## Mg₂SO (space group Cmmm)
r2SCAN+D3(BJ) results
volume of the unit cell: 273.4 Å³
number of atoms in the cell: 16

## Si₃Ge₅ (space group Cm)
Tersoff (force field) results
volume of the unit cell: 365.3 Å³
number of formula units Z: 2
volume per atom: 22.83 Å³

## CaO (space group P6₃mc)
rVV10 results
volume of the unit cell: 133.8 Å³
number of formula units Z: 4
volume per atom: 16.72 Å³

## RuNi (space group P3m1)
PBE results
volume of the unit cell (Z = 3): 75.22 Å³

## Rb₃NbSe₃Te (space group R3m)
MACE-MPA-0 (machine-learned potential) results
volume of the unit cell (hexagonal axes): 928.4 Å³
number of formula units Z: 3

## Ba2MoN2 (space group P4/nmm)
r2SCAN results
volume of the unit cell (20 atoms): 566.0 Å³
volume per atom: 28.30 Å³

## NiCuAl2 (space group Fm-3m)
rSCAN results
volume of the unit cell: 195.4 Å³
number of formula units Z: 4

## LuNiSn₂ (space group Pnma)
r2SCAN results
volume of the unit cell (48 atoms): 1000 Å³

## InSnPS6 (space group R3)
r2SCAN results
volume of the unit cell (hexagonal axes): 563.6 Å³
number of atoms in the cell: 27

## Cu₁₃Al₃ (space group Amm2)
r2SCAN results
volume of the unit cell: 382.7 Å³
number of atoms in the cell: 32

## ordered Ta₀.₅Nb₀.₅C (space group R-3m)
PBE results
volume of the unit cell (hexagonal axes, 12 atoms): 135.0 Å³

## YAuAgIn (space group Imm2)
HSE06 results
volume of the unit cell (8 atoms): 168.3 Å³

## GeSi₂N₄ (space group Pm)
GFN1-xTB (tight binding) results
volume of the unit cell: 165.1 Å³
number of atoms in the cell: 14

## Ba3ZrNb2O9 (space group P4/mmm)
MACE-MPA-0 (machine-learned potential) results
volume of the unit cell (Z = 1): 220.3 Å³

## B₆N₅P (space group Cm)
rev-vdW-DF2 results
volume of the unit cell (Z = 2): 261.7 Å³

## α-SnO
PBE+D3(BJ) results
volume of the unit cell (4 atoms): 70.12 Å³
volume per atom: 17.53 Å³